Simulation summary

Crystal  Symmetry  Functional  Ideal solar conversion efficiency of a 0.5 micron thick PV cell without phonon-assisted absorption [%]
YAsOSe2  P4/nmm  r²SCAN+rVV10 shifted to the HSE06 gap  4.0